{"formula": "C11H10Cu2I2N2S", "sg": "P-1", "xc": "r²SCAN+rVV10", "C 2p orbital occupancy per atom": 2.6, "occupied C 2p band centre relative to the VBM [eV]": -6.17, "S 3p orbital occupancy per atom": 3.9, "occupied S 3p band centre relative to the VBM [eV]": -5.24, "I 5p orbital occupancy per atom": 5.6, "occupied I 5p band centre relative to the VBM [eV]": -2.27}
{"formula": "La6FeIn2", "sg": "I4/mmm", "xc": "DFT (r2SCAN)", "La 5d orbital occupancy per atom": 2.2, "centroid of the occupied La 5d PDOS (E_F = 0) [eV]": -1.34, "La 4f orbital occupancy per atom": 0.2, "centroid of the occupied La 4f PDOS (E_F = 0) [eV]": -1.16, "Fe 3d orbital occupancy per atom": 6.9, "centroid of the occupied Fe 3d PDOS (E_F = 0) [eV]": -1.92}